Na3Pa2TaN6 (space group #12) was studied in r²SCAN, where its electron effective mass equals 1.20 electron masses.

Within r²SCAN+rVV10, hexagonal LiPd(10-10) on top of monoclinic MgMoO4(110) (remark: this method failed a lab check: work of separation) is found to have a work of separation of 0.735 J/m².

Within r²SCAN, USnN (space group #129) is found to have a mean Bader charge (U) of 2.04 e, a mean Bader charge (Sn) of -0.48 e and a mean Bader charge (N) of -1.56 e.

Within r²SCAN, aluminum silicon oxynitride glass (Si/(Al+Si) = 0.29, N/(N+O) = 0.43) (remark: a learned potential made the glass) is found to have a static dielectric constant of 9.317.

Within r²SCAN, ZnO(10-10) covered by PtTe is found to have an interface energy of 0.96 J/m².

Within r²SCAN, NiCu4Zn5 (space group #123) is found to have a unscreened plasma energy of free electrons of 8.17 eV, a least unscreened plasma energy over polarisations of 7.76 eV, a lowest plasmon of 13.52 eV, a plasmonic quality −ε1/ε2 at 633 nm of 2.5, a sunlight absorbed by an opaque piece of 21 % and a daylight through a 10 nm film of 51 %.

NiAgSb6 (space group #12) was studied in r²SCAN+rVV10, where its mean Bader charge (Ni) equals -0.23 e, its mean Bader charge (Ag) equals -0.17 e and its mean Bader charge (Sb) equals 0.07 e.

SnSbTe4 (space group #12) was studied in r²SCAN+rVV10, where its interband ε2 (3 eV) equals 15 and its interband ε2 (5 eV) equals 4.0.